First-principles data

- orthorhombic ordered Hf₀.₂₅Ti₀.₇₅O₂ (#71): GGA-PBEsol volume per atom 10.9 A^3/atom
- LiHgPS4 (I-4): r²SCAN specific isochoric heat capacity cv at T = 298 K 0.408 J/g·K
- orthorhombic AlSr₃Sb₃ (#64), O(Sb) defect, site 8f at 0 0.21 0.39, in the growth that favours it most: r2SCAN+rVV10 with HSE06 band edges formation energy (charge +1, Fermi level at VBM) 1.40 eV, formation energy (charge -1, Fermi level at VBM) 2.88 eV
- InBAsSb (P4/mmm): optB88-vdW formation energy from the elements 0.75 eV atom⁻¹
- BaSrBi4O12 (C2/m), +1.6% biaxial strain in the (001) plane, other dimensions held: r²SCAN elastic strain energy 3.981 meV/atom, mean in-plane stress (negative in compression) 2.662 GPa
- cubic In₂Y₆N (#225), (110) surface plane, top layer 2 Y, then Y₂In₂N: r²SCAN mean in-plane tensile surface stress 1.0 N/m
- CaPb2O5 (C2/c): GGA-PBEsol (remark: doubtful) orientationally averaged effective hole mass (harmonic average) 2.140 m_e
- tetragonal K₂LiN₃H₆ (#84), p-type transport: HSE06 + spin-orbit coupling (remark: The holes are so heavy that they may hop rather than move in bands, which the calculation assumes) maximum S²σ/τ at 300 K 4.6 ×10¹⁰ W/(m K² s), maximum S²σ/τ at 600 K 6.0 ×10¹⁰ W/(m K² s), maximum S²σ/τ at 900 K 6.0 ×10¹⁰ W/(m K² s)